Task: estimate the DFT (PBE) result for In2Al2SiO8 (space group C2/m).
Answer: cell volume (26 atoms) 293.3 Å³

Q: What does PET-OMAD-S (machine-learned potential) give for Ta2TiC3 (space group Immm)?
A: The cell volume V is 127.2 Å³ and the number of atoms in the cell is 12.

Q: What does BLYP give for ordered CuAl0.5Ga0.5O2 (space group P-3m1)?
A: The volume of the unit cell (8 atoms) is 90.13 Å³.

Task: estimate the SCAN result for pyrite-type SnN2.
Answer: volume of the conventional unit cell (Z = 4) 131.6 Å³

Task: estimate the r2SCAN+rVV10+SOC result for ordered Pb2AsCl0.5Br0.5 (space group P2/m).
Answer: cell volume V (8 atoms) 235.3 Å³

Task: estimate the revPBE+D3 result for EuVO4 (space group I41/amd).
Answer: conventional cell volume 339.6 Å³ and number of formula units Z 4

Task: estimate the DFT (PBEsol) result for hexagonal Ti3Sn.
Answer: cell volume V 138.5 Å³ and number of formula units Z 2

Task: estimate the r2SCAN+SOC result for ordered CaAl1.5Ga2.5 (space group C222).
Answer: unit cell volume (20 atoms) 395.4 Å³

Task: estimate the DFT (LDA) result for Al8NAs4Sb3 (space group P3m1).
Answer: unit cell volume 365.3 Å³, number of atoms in the cell 16 and volume per atom 22.83 Å³

Task: estimate the DFT (r2SCAN) result for Cu5Zn2Ge (space group Pm).
Answer: volume of the conventional unit cell 99.52 Å³, number of formula units Z 1 and volume per atom 12.44 Å³

Task: estimate the DFT (r2SCAN) result for SnGeTe3 (space group P-31m).
Answer: unit cell volume (Z = 2) 333.7 Å³

Task: estimate the r2SCAN+U+rVV10 result for CsCoRuCl6 (space group C2).
Answer: unit-cell volume (18 atoms) 522.5 Å³ and volume per atom 29.03 Å³

Task: estimate the DFT (PBE) result for ordered In0.5Ga0.25Al0.25N (space group P3m1).
Answer: unit-cell volume 108.8 Å³, number of atoms in the cell 8 and volume per atom 13.60 Å³

Q: What does DFT (LDA) give for Mg2ZnCd3O6 (space group Cm)?
A: The cell volume V (24 atoms) is 323.3 Å³.

Q: What does r2SCAN+rVV10 give for beta-Mo2N?
A: The unit cell volume (12 atoms) is 142.6 Å³ and the volume per atom is 11.88 Å³.

Task: estimate the DFT (PBE) result for NbZr2TiO8 (space group P-4m2).
Answer: cell volume V 132.0 Å³ and number of atoms in the cell 12

Q: What does DFT (PBEsol) give for WAg (space group Cmme)?
A: The cell volume (Z = 4) is 129.1 Å³.

Q: What does r2SCAN+U give for NiCl2 (space group Pnnm)?
A: The volume of the unit cell is 116.3 Å³ and the number of atoms in the cell is 6.

Q: What does GFN1-xTB (tight binding) give for Sn2Si3 (space group Imm2)?
A: The volume of the unit cell is 514.2 Å³ and the number of formula units Z is 4.

Task: estimate the AM05+U result for YGdAl4 (space group F-43m).
Answer: unit cell volume 480.0 Å³ and number of atoms in the cell 24

Task: estimate the r2SCAN+rVV10 result for Na2PbCl4 (space group P4/mmm).
Answer: cell volume V (Z = 1) 184.6 Å³

Task: estimate the r2SCAN+rVV10 result for YAg2Hg (space group Pmmn).
Answer: cell volume V (8 atoms) 163.8 Å³

Q: What does DFT (r2SCAN) give for LiNiO2 (space group P21/c)?
A: The cell volume V (8 atoms) is 66.72 Å³.

Task: estimate the DFT (PBEsol) result for BaSrHfSnO6 (space group I-4).
Answer: volume of the conventional unit cell 276.2 Å³ and number of atoms in the cell 20

Q: What does MACE-MPA-0 (machine-learned potential) give for Hf2FeSi (space group Cmcm)?
A: The unit cell volume is 259.0 Å³ and the number of formula units Z is 4.

Q: What does DFT (r2SCAN) give for BeZn7S5Se3 (space group P3m1)?
A: The unit cell volume is 320.8 Å³ and the number of atoms in the cell is 16.

Task: estimate the r2SCAN+rVV10 result for SiC (space group Pbam).
Answer: volume of the conventional unit cell 332.8 Å³, number of formula units Z 16 and volume per atom 10.40 Å³

Task: estimate the DFT (r2SCAN) result for Ti2NbTa3N6 (space group R3).
Answer: cell volume V (hexagonal axes) 377.1 Å³ and number of atoms in the cell 36

Q: What does DFT (r2SCAN) give for NaGeH3 (space group R3m)?
A: The cell volume (hexagonal axes, 15 atoms) is 225.6 Å³.

Q: What does DFT (PBEsol) give for Ag2GeSiSe4 (space group Fmm2)?
A: The cell volume is 769.0 Å³ and the number of formula units Z is 4.

Task: estimate the EAM (force field) result for MoPdPt (space group Cmmm).
Answer: unit-cell volume 184.7 Å³, number of formula units Z 4 and volume per atom 15.39 Å³

Task: estimate the HSE06+D3 result for C24H18N6 (space group P-1).
Answer: volume of the conventional unit cell 477.8 Å³, number of formula units Z 1 and volume per atom 9.954 Å³